Calculations on tetragonal HfZr<sub>2</sub>Au intermetallic (#123) with r2SCAN yield a shear modulus G of 51.6 GPa, a modulus of elasticity of 135 GPa, a Poisson ratio (ν) of 0.31, a density of 10.9 g cm⁻³, a hydrostatic bulk modulus of 119 GPa and an A^U of 0.90.

With r2SCAN+U+rVV10, we obtain for monoclinic FrFeI<sub>3</sub> (francium iron iodide) (#15) an E above hull of 0.0 meV per atom, a density of 5.58 g cm⁻³ and a ΔH<sub>f</sub> (incl. SOC) of -0.972 eV/atom.

Calculations on triclinic Zr<sub>2</sub>ON<sub>2</sub> (#1) with r2SCAN shifted to the HSE06 gap yield a refractive index n (λ → ∞) of 2.56, an optical dielectric constant of 6.57, a real part of the complex refractive index at 589 nm of 2.69, a long-wavelength birefringence of 0.041, a refractive-index anisotropy at 589 nm of 0.054 and an Abbe value of 16.

With PBE0, we obtain for a boron–nitrogen divacancy (V<sub>B</sub>–V<sub>N</sub>) in h-boron nitride (remark: the host may rearrange around v_B–v_N(+1)) a (+1/0) donor level above the valence band of 0.86 eV.

Calculations on monoclinic AgPdF<sub>3</sub> (silver palladium fluoride) (#11) with r2SCAN yield an electron Fröhlich parameter α<sub>e</sub> of 2.67, a polaronic binding energy of a conduction electron of 74 meV, a polaron-renormalized electron effective mass of 3.3 mₑ, a valence-band Fröhlich constant of 3.21, a polaron binding energy for holes of 92 meV and an average LO phonon energy of 28 meV.

Calculations on Zr4Co2Al5 (P2/m) with r2SCAN yield an electronic DOS at the Fermi energy of 0.44 per eV per atom.

With r2SCAN, we obtain for orthorhombic BaO<sub>3</sub> (barium oxide) (#41) an E<sub>form</sub> of -1.47 eV/atom.

With r2SCAN with HSE06 band edges, we obtain for a H interstitial (H<sub>i</sub>) in tetragonal MgCdSi<sub>2</sub>P<sub>4</sub> (#82) (in the growth that favours it most) a formation energy at the VBM for charge state +1 of 0.32 eV and a formation energy at the VBM for charge state -1 of 3.40 eV.

Calculations on MoBr3 (P63/mcm) with r2SCAN+U+rVV10 yield an E above hull of 31 meV per atom and a density of 4.66 g cm⁻³. In the lab, it shows a density of 4.89 g/cm³ (hexagonal, 298 K).

Calculations on V3Hf3GeSi2 (P-62m) with LAK yield a density of states N(E) averaged over approximately E<sub>F</sub> ± 0.2 eV of 0.588 states/eV per atom.

Calculations on CaSn2 (P-3m1) with HISS yield a calculated E<sub>gap</sub> of 0.00 eV.

With r2SCAN, we obtain for pyrochlore gadolinium titanate a n(O 2p) per atom summed over filled states of 4.9 and a normalized first moment of the occupied O 2p projected density of states about the VBM of -2.28 eV.

Calculations on the (0001) facet of rhombohedral AlSiTe (#166) with r2SCAN yield an E<sub>surf</sub> of 0.03 J m⁻².

With r2SCAN, we obtain for orthorhombic Pm(SeO<sub>3</sub>)Cl (#62) a ΔE(VB1–VB2) of 0.00 eV.

Calculations on tau4-FeAl<sub>3</sub>Si<sub>2</sub> (#60) with r2SCAN yield an upper limit of the phonon spectrum of 490 cm^-1, a first moment of the normalized phonon density of states of 273 cm^-1, a Debye temperature from the mean lattice vibrational frequency of 523 K, a widest gap in the phonon density of states of 35 cm^-1, an energy of zero-point lattice vibrations of 50.7 meV per atom and a constant-volume specific heat capacity at 298 K of 0.666 kJ/(kg K).

Calculations on tetragonal Sc<sub>2</sub>ZrIn<sub>3</sub> intermetallic (#123) with r2SCAN yield a bulk modulus B<sub>0</sub> of 81 GPa.

With r2SCAN+U+rVV10, we obtain for monoclinic Fr<sub>2</sub>MnBr<sub>4</sub> (francium manganese bromide) (#11) an E<sub>form</sub> of -1.70 eV/atom.

With r2SCAN with HSE06 band edges, we obtain for a Bi self-interstitial (Bi<sub>i</sub>) in rhombohedral Bi<sub>6</sub>SeO<sub>12</sub> (#148) (remark: further charges may be stable) a zero-phonon line (ZPL) for electron capture at q = +2 of 2.06 eV, a structural relaxation energy after a defect of charge +2 captures an electron of 0.64 eV, a mean phonon energy E<sub>ph</sub> for capture of an electron by the +2 charge state of 54 meV, a lower bound on the electron–phonon coupling strength (Huang–Rhys S) for electron capture at defect charge +2 of 11.9, a classical barrier height E<sub>b</sub> for radiationless electron capture at defect charge +2 of 0.78 eV and a luminescence band maximum for radiative capture of an electron by the defect with charge +2 of 1.41 eV.

With r2SCAN, we obtain for RbLi2H3 (I4/mmm, No. 139) a Li–H nearest-neighbor distance of 1.92 Å and a Rb–H nearest-neighbor distance of 2.81 Å.

Calculations on Ni4TiGeO8 (F-43m) with r2SCAN+U yield a single-crystal elastic constant C11 of 296 GPa, a single-crystal elastic constant C12 of 153 GPa and a single-crystal elastic constant C44 of 87.2 GPa.

With sX-LDA, we obtain for cubic ScZrRuCu intermetallic (#216) a calculated E<sub>gap</sub> of 0.00 eV.

Calculations on monoclinic InZr<sub>2</sub>S<sub>4</sub> (indium zirconium sulfide) (#10) with r2SCAN yield an E<sub>form</sub> of -1.52 eV/atom.

Calculations on SmCu4Ag (F-43m, No. 216) with r2SCAN yield a shear modulus G of 39.3 GPa, a modulus of elasticity of 106 GPa, a Poisson ratio (ν) of 0.35, a density of 9.36 g cm⁻³, a hydrostatic bulk modulus of 116 GPa and an A^U of 0.03.

Calculations on trigonal magnesium hexafluorostannate (#149) with r2SCAN yield a bandgap pressure coefficient α<sub>P</sub> of 51.4 meV/GPa, a calculated volume deformation potential of the band gap a<sub>V</sub> of -2.66 eV, a calculated direct-gap volume deformation potential a<sub>V</sub> of -3.28 eV and a hydrostatic bulk modulus of 51.7 GPa.